We ran PET-OMat-S (machine-learned potential) on MoCrGaC (P-3m1, no. 164) and found that its lowest optical phonon frequency at Γ (imaginary shown as negative) is 82.60 cm-1.
When Sr8Au2Sn (C2/m, no. 12) is calculated with r²SCAN, the average Bader charge of Sr is 1.03 e, the average Bader charge of Au is -2.78 e and the average Bader charge of Sn is -2.69 e.
We ran r2SCAN+U on HfTaMoO6 (P-31c, no. 163) and found that its magnitude of ms(Mo) with SOC is 1.85 μB.
When MgCd2Te3 (Cc, no. 9) (-0.5% uniaxial strain along [010]) is calculated with HSE, the conduction-band effective mass is 0.14 mₑ.